First-principles data

Cd3InLa6 (space group Pmm2, no. 25) (at the lattice parameters of La6Tl3In) was studied in r2SCAN (remark: doubtful), where its electronic DOS in a window of about ±0.2 eV centered on the Fermi energy equals 1.156 states/eV per atom.

Mg3Zr2 (space group R-3m, no. 166) (+2% (0001) biaxial strain) was studied in HSE06, where its electronic DOS in a window of about ±0.2 eV centered on the Fermi energy equals 0.363 states/eV per atom, its E(ε) − E(0) equals 8.365 meV per atom and its avg. in-plane stress (+ = tension) equals 2.753 GPa.

Within PBEsol, a (10-10)-oriented AlIn2La6 surface (space group P-62m, no. 189) (21.9 Å slab) is found to have an electronic DOS in a window of about ±0.2 eV centered on the Fermi energy of 1.502 states/eV per atom.

Within PBEsol, Fe4InTi (space group F-43m, no. 216) (+0.8% (111) biaxial strain) (remark: doubtful) is found to have an electronic DOS in a window of about ±0.2 eV centered on the Fermi energy of 0.692 states/eV per atom, a degree of spin polarisation around E_F of 6.70 %, a maximum local spin moment of 1.740 μB, a magnetocrystalline anisotropy energy (MAE, easy axis positive) of 0.001 meV per atom, a magneto-crystalline anisotropy energy (MAE) per volume (positive values favour an easy axis) of 0.008 MJ/m³ and an orbital moment m_orb of the most strongly magnetic element of 0.044 μB.

Hf2Si (space group I4/mcm) (+2% uniaxial strain along [110], other dimensions held) was studied in r2SCAN+SOC, where its electronic DOS in a window of about ±0.2 eV centered on the Fermi energy equals 0.333 states/eV per atom, its E(ε) − E(0) equals 6.188 meV per atom and its axial stress under uniaxial loading (tensile positive) equals 5.263 GPa.

Hf3ZrAl2 (space group P-3m1) was studied in SCAN, where its electronic DOS in a window of about ±0.2 eV centered on the Fermi energy equals 0.840 states/eV per atom.

NbPSbW (space group Imm2, no. 44) was studied in TM, where its electronic DOS in a window of about ±0.2 eV centered on the Fermi energy equals 0.423 states/eV per atom and its average band velocity magnitude at E_F equals 4.698 10⁵ m/s.

Within r2SCAN+rVV10, Au2CuGa (space group Fm-3m, no. 225) (at the lattice parameters of Au2CuSn) is found to have an electronic DOS in a window of about ±0.2 eV centered on the Fermi energy of 0.326 states/eV per atom and an average band velocity magnitude at E_F of 10.80 10⁵ m/s.

CaN2Ti (space group R-3m, no. 166) was studied in LDA, where its electronic DOS in a window of about ±0.2 eV centered on the Fermi energy equals 0.035 states/eV per atom.

Within r2SCAN, a (11-20)-oriented HfN4TiZr2 surface (space group P3m1, no. 156) (4.6 Å slab) is found to have an electronic DOS in a window of about ±0.2 eV centered on the Fermi energy of 0.609 states/eV per atom.

MoPt2-type Pt2W (+1% (001) biaxial strain) was studied in HSE06, where its electronic DOS in a window of about ±0.2 eV centered on the Fermi energy equals 0.428 states/eV per atom, its average band velocity magnitude at E_F equals 6.897 10⁵ m/s, its E(ε) − E(0) equals 5.870 meV per atom and its avg. in-plane stress (+ = tension) equals 6.229 GPa.

Within GFN1-xTB (tight binding), CSi3 (space group C2/m, no. 12) (-1.5% (001) biaxial strain) is found to have an electronic DOS in a window of about ±0.2 eV centered on the Fermi energy of 0.323 states/eV per atom, an E(ε) − E(0) of 3.974 meV per atom and an avg. in-plane stress (+ = tension) of -2.571 GPa.

CSiTiV (space group P-3m1, no. 164) ([0001] axis strained uniaxially by -1.6%) was studied in r2SCAN+rVV10, where its electronic DOS in a window of about ±0.2 eV centered on the Fermi energy equals 0.424 states/eV per atom, its E(ε) − E(0) equals 2.695 meV per atom and its axial stress under uniaxial loading (tensile positive) equals -4.772 GPa.

Within LDA, LuTi2InC (space group P4/mmm) (on the lattice of ScTi2InC) is found to have an electronic DOS in a window of about ±0.2 eV centered on the Fermi energy of 0.632 states/eV per atom.

a (100)-oriented BaP4Pd2 surface (space group I4/mmm, no. 139) (6.8 Å slab) was studied in r2SCAN, where its electronic DOS in a window of about ±0.2 eV centered on the Fermi energy equals 0.202 states/eV per atom.

Nb2IrPt5 (space group I4/mmm) (-2% uniaxial strain along [100]) was studied in optB88-vdW, where its electronic DOS in a window of about ±0.2 eV centered on the Fermi energy equals 0.958 states/eV per atom.

Within PBEsol, CsHfCl3 (space group P63/mmc) (remark: doubtful) is found to have an electronic DOS in a window of about ±0.2 eV centered on the Fermi energy of 0.527 states/eV per atom.

Within r2SCAN, CaNiP2Pd (space group I-4m2, no. 119) is found to have an electronic DOS in a window of about ±0.2 eV centered on the Fermi energy of 0.413 states/eV per atom, an unscreened plasma energy averaged over polarisation directions of 4.809 eV, a ħω_p,ab of 4.298 eV, an ω_p ∥ c of 5.695 eV, a direction-averaged ρλ of 12.41 10⁻¹⁶ Ω m² and a (ρλ)_ab of 14.80 10⁻¹⁶ Ω m².

Within LDA, Mg3SnTe4 (space group R-3m) is found to have an electronic DOS in a window of about ±0.2 eV centered on the Fermi energy of 0.071 states/eV per atom.

TaZn (space group P4/mmm, no. 123) was studied in PBEsol, where its electronic DOS in a window of about ±0.2 eV centered on the Fermi energy equals 0.399 states/eV per atom, its average band velocity magnitude at E_F equals 6.782 10⁵ m/s, its isotropic shear modulus μ (Hill approximation) equals 78.86 GPa, its E_VRH equals 205.3 GPa, its C11 equals 316.3 GPa and its C12 equals 95.23 GPa.

Within HISS, GaGeNi2 (space group P63/mmc, no. 194) is found to have an electronic DOS in a window of about ±0.2 eV centered on the Fermi energy of 0.218 states/eV per atom.

YFeGe2 (space group Cmcm) was studied in PBEsol, where its electronic DOS in a window of about ±0.2 eV centered on the Fermi energy equals 0.909 states/eV per atom.

CoCuIn (space group I4mm, no. 107) (under 4 GPa) was studied in r2SCAN, where its electronic DOS in a window of about ±0.2 eV centered on the Fermi energy equals 0.493 states/eV per atom and its average band velocity magnitude at E_F equals 3.867 10⁵ m/s.

Within PBEsol, CrTe2 (space group Pnnm, no. 58) (-1% (001) biaxial strain) (remark: not the ground state) is found to have an electronic DOS in a window of about ±0.2 eV centered on the Fermi energy of 0.524 states/eV per atom, a maximum local spin moment of 2.292 μB, an E(ε) − E(0) of 2.414 meV per atom and an avg. in-plane stress (+ = tension) of -1.604 GPa.

a (110)-oriented Au3Mg2SnSr3 surface (space group Amm2, no. 38) (8.2 Å slab) was studied in HSE03, where its electronic DOS in a window of about ±0.2 eV centered on the Fermi energy equals 0.461 states/eV per atom.

Within MS-PBEl, Al2C2CrMo3 (space group P3m1, no. 156) (+6.75% shear deformation between [1-100] and [11-20]) is found to have an electronic DOS in a window of about ±0.2 eV centered on the Fermi energy of 0.608 states/eV per atom.

zinc blende CoN was studied in rSCAN, where its electronic DOS in a window of about ±0.2 eV centered on the Fermi energy equals 0.695 states/eV per atom and its average band velocity magnitude at E_F equals 5.195 10⁵ m/s.

AgCuNi2O4 (space group P-6m2) was studied in r2SCAN, where its electronic DOS in a window of about ±0.2 eV centered on the Fermi energy equals 0.417 states/eV per atom, its degree of spin polarisation around E_F equals 100 %, its isotropic shear modulus μ (Hill approximation) equals 32.03 GPa, its E_VRH equals 90.37 GPa, its C11 equals 183.9 GPa and its C12 equals 145.1 GPa.

Within LDA, Ge2LaRu2 (space group I4/mmm, no. 139) is found to have an electronic DOS in a window of about ±0.2 eV centered on the Fermi energy of 0.453 states/eV per atom.

Within PBEsol, Y2MnIr4As3 (space group P-4m2) (remark: not the ground state) is found to have an electronic DOS in a window of about ±0.2 eV centered on the Fermi energy of 0.479 states/eV per atom, a degree of spin polarisation around E_F of 7.70 % and a maximum local spin moment of 1.930 μB.

Within PBEsol, Hg3S4Sb (space group P-43m, no. 215) is found to have an electronic DOS in a window of about ±0.2 eV centered on the Fermi energy of 0.637 states/eV per atom.

Al3CoPtRu (space group P4mm, no. 99) (+3% (001) biaxial strain) was studied in r2SCAN, where its electronic DOS in a window of about ±0.2 eV centered on the Fermi energy equals 0.292 states/eV per atom, its degree of spin polarisation around E_F equals -2.29 % and its maximum local spin moment equals 0.754 μB.